Computed values

Task: estimate the r2SCAN+rVV10 result for the (101) surface of Ag2Mn4GeTe3 [P-4m2].
Answer: surface energy σ 0.50 J/m2

Task: estimate the r2SCAN+U result for EuCrP2O8 [C2/c].
Answer: shortest P–O bond length 1.51 Å, shortest Cr–O bond length 1.89 Å and shortest Eu–O bond length 2.45 Å